r²SCAN+rVV10 predicts that Li3AuO3 (P42/mnm) has a magnetic moment of 0.00 μB/formula unit. r²SCAN+rVV10 gives MnCr2O8 (P-3) a magnetic moment of 3.00 μB/formula unit. GGA-PBEsol predicts that Heusler Co₂MnSb has a magnetic moment of 5.89 μB/formula unit. r²SCAN gives orthorhombic ZnVFeO₄ (Cmcm) (remark: another spin order may be lower) a magnetic moment of 5.00 μB/formula unit. r²SCAN gives LuNb3O6 (P63/mcm) a magnetic moment of 0.00 μB/formula unit. r²SCAN predicts that triclinic Cu₄NiSi₂S₇ (P1) has a magnetic moment of 0.00 μB/formula unit. r²SCAN+rVV10 gives hexagonal Mn₃Sn (remark: other calculations of this phase find no net moment) a magnetic moment of 11.04 μB/formula unit. DFT-LDA predicts that rock-salt CeS has a magnetic moment of 0.00 μB/formula unit.